At the MACE-MPA-0 (machine-learned potential) level, CrPtF6 (space group P-31c) shows a lowest zone-centre optic mode frequency (negative when imaginary) of -194.5 cm-1.
According to DFT-PBEsol, CaCu<sub>4</sub>P<sub>2</sub> (space group R-3m, rhombohedral) has a lowest zone-centre optic mode frequency (negative when imaginary) of 95.31 cm-1.
According to DFT-PBEsol, Ba<sub>2</sub>Ag (space group I4/mcm, tetragonal) (at the lattice parameters of Ca<sub>2</sub>Ag) has a lowest zone-centre optic mode frequency (negative when imaginary) of -36.36 cm-1.
According to DFT-PBEsol, WGe (space group P2<sub>1</sub>3, cubic) (-3% uniaxial deformation along [111]) has a lowest zone-centre optic mode frequency (negative when imaginary) of 89.51 cm-1.
At the MACE-MPA-0+D3(BJ) (machine-learned potential) level, Cs<sub>2</sub>NaRhI<sub>4</sub>Br<sub>2</sub> (space group C2/m, monoclinic) shows a lowest zone-centre optic mode frequency (negative when imaginary) of 25.80 cm-1.
At the DFT-PBEsol level, Al<sub>4</sub>B<sub>3</sub>P<sub>7</sub> (space group Imm2, orthorhombic) shows a lowest zone-centre optic mode frequency (negative when imaginary) of 87.64 cm-1.
According to DFT-PBEsol, Hf2RuNi (space group P4/mmm) has a lowest zone-centre optic mode frequency (negative when imaginary) of 85.88 cm-1, a phonon-limited in-plane resistivity ρ<sub>ab</sub> at 300 K of 40.89 μΩ·cm, a phonon-limited resistivity along the c axis at 300 K of 24.61 μΩ·cm, an e-ph coupling constant of 0.937 and an electronic mean free path ℓ at 300 K of 4.930 nm.
According to DFT-PBEsol, Al<sub>5</sub>P<sub>2</sub>AsN<sub>2</sub> (space group I-4m2, tetragonal) has a lowest zone-centre optic mode frequency (negative when imaginary) of 74.38 cm-1, an average high-frequency dielectric constant of 8.338 and an isotropically averaged refractive index n(λ → ∞) of 2.888.
At the DFT-r2SCAN level, InBiO<sub>4</sub> (space group P2/c, monoclinic) (+1.5% isotropic strain within the (001) plane) shows a lowest zone-centre optic mode frequency (negative when imaginary) of 105.5 cm-1.
According to DFT-r2SCAN, ordered Zr<sub>0.75</sub>Hf<sub>0.25</sub>O<sub>2</sub> (space group I-42m, tetragonal) has a lowest zone-centre optic mode frequency (negative when imaginary) of 72.96 cm-1, a κ<sub>L</sub> (⊥ c, 300 K) of 3.896 W m-1 K-1 and a c-axis lattice thermal conductivity at 300 K of 3.059 W m-1 K-1.
According to DFT-PBEsol, V2IrC (space group R3m) (-0.5% uniaxial strain along [11-20]) has a lowest zone-centre optic mode frequency (negative when imaginary) of 115.6 cm-1.
According to DFT-PBEsol, CuSi<sub>2</sub>P<sub>3</sub> (space group Imm2, orthorhombic) (-2% isotropic strain within the (100) plane) has a lowest zone-centre optic mode frequency (negative when imaginary) of 81.83 cm-1, a lattice thermal conductivity at 300 K, averaged over x, y and z of 27.02 W m-1 K-1 and an average lattice thermal conductivity of the isotopically pure crystal at 300 K of 27.50 W m-1 K-1.
According to DFT-HSE06, CaMn<sub>2</sub>As<sub>2</sub> (space group P-3m1, trigonal) (+3% (0001) biaxial strain, out-of-plane dimension fixed) (remark: not the ground state) has a lowest zone-centre optic mode frequency (negative when imaginary) of 88.78 cm-1.
At the PET-MAD-S 1.6 (machine-learned potential) level, MgAgInSn (space group P3m1) shows a lowest zone-centre optic mode frequency (negative when imaginary) of 61.24 cm-1.
At the PET-OMAD-S (machine-learned potential) level, ScTiN (space group P3m1, trigonal) shows a lowest zone-centre optic mode frequency (negative when imaginary) of 238.8 cm-1.
According to HSE06+D3(BJ), AlGaSnI<sub>6</sub> (space group R3, rhombohedral) has a lowest zone-centre optic mode frequency (negative when imaginary) of 25.08 cm-1.
According to MACE-MPA-0 (machine-learned potential), YInO3 (space group P63/mmc) has a lowest zone-centre optic mode frequency (negative when imaginary) of -72.07 cm-1.
According to BEEF-vdW, LiAgGa<sub>2</sub>Te<sub>4</sub> (space group I-42m, tetragonal) has a lowest zone-centre optic mode frequency (negative when imaginary) of 38.50 cm-1.
At the PET-OMAD-S (machine-learned potential) level, La4BiAsSb2 (space group P2/m) shows a lowest zone-centre optic mode frequency (negative when imaginary) of 23.11 cm-1.
At the DFT-PBEsol level, Na4H2O2BrCl (space group Pm) (-1% uniaxial strain along [010]) shows a lowest zone-centre optic mode frequency (negative when imaginary) of 63.71 cm-1.
At the DFT-PBEsol level, CdBeSSe (space group Cm, monoclinic) shows a lowest zone-centre optic mode frequency (negative when imaginary) of 30.97 cm-1, an average high-frequency dielectric constant of 6.595 and an isotropically averaged refractive index n(λ → ∞) of 2.568.
According to DFT-PBEsol, EuVNiAs2 (space group I-4m2) has a lowest zone-centre optic mode frequency (negative when imaginary) of 91.08 cm-1.
According to DFT-r2SCAN, SrIrCuZn (space group R3m, rhombohedral) (-0.5% uniaxial deformation along [1-100]) has a lowest zone-centre optic mode frequency (negative when imaginary) of 62.61 cm-1.
According to DFT-PBEsol, Ca<sub>2</sub>NI (space group P6<sub>3</sub>/mmc, hexagonal) (+3% isotropic strain within the (10-10) plane) has a lowest zone-centre optic mode frequency (negative when imaginary) of 45.03 cm-1, an average high-frequency dielectric constant of 5.742 and an isotropically averaged refractive index n(λ → ∞) of 2.396.
According to r²SCAN+D3(BJ), yttrium scandate (space group P6<sub>3</sub>/mmc, hexagonal) has a lowest zone-centre optic mode frequency (negative when imaginary) of 92.32 cm-1, an average high-frequency dielectric constant of 3.948, an isotropically averaged refractive index n(λ → ∞) of 1.987 and a birefringence (n<sub>e</sub> − n<sub>o</sub>) of 0.012.
According to DFT-PBEsol, TaCu2 (space group Immm) has a lowest zone-centre optic mode frequency (negative when imaginary) of 116.0 cm-1.
According to DFT-HSE06, ordered Cs<sub>0.5</sub>Rb<sub>0.5</sub>VN<sub>2</sub> (space group F-43m, cubic) (+2% axial strain along [110] at fixed cross-section) has a lowest zone-centre optic mode frequency (negative when imaginary) of 68.31 cm-1.
According to DFT-r2SCAN, Cs<sub>3</sub>LaSc<sub>2</sub>S<sub>6</sub> (space group Cm, monoclinic) has a lowest zone-centre optic mode frequency (negative when imaginary) of 56.53 cm-1, an average high-frequency dielectric constant of 4.983 and an isotropically averaged refractive index n(λ → ∞) of 2.232.
At the DFT-PBEsol level, CuNiGe<sub>3</sub>O<sub>8</sub> (space group Cm, monoclinic) (-2.25% isotropic strain within the (100) plane) shows a lowest zone-centre optic mode frequency (negative when imaginary) of 151.2 cm-1.
At the GFN1-xTB (tight binding) level, zinc-blende beryllium telluride (-1.5% uniaxial deformation along [110]) shows a lowest zone-centre optic mode frequency (negative when imaginary) of 632.9 cm-1.
According to MACE-MPA-0 (machine-learned potential), ordered Ba<sub>0.5</sub>Ca<sub>0.5</sub>NiRuGe<sub>2</sub> (space group C222, orthorhombic) has a lowest zone-centre optic mode frequency (negative when imaginary) of 72.60 cm-1.
At the DFT-PBEsol level, CaMgSi2Al (space group I-4m2) shows a lowest zone-centre optic mode frequency (negative when imaginary) of 149.2 cm-1, a phonon-limited in-plane resistivity ρ<sub>ab</sub> at 300 K of 31.70 μΩ·cm, a phonon-limited resistivity along the c axis at 300 K of 12.38 μΩ·cm, an e-ph coupling constant of 0.481 and an electronic mean free path ℓ at 300 K of 7.208 nm.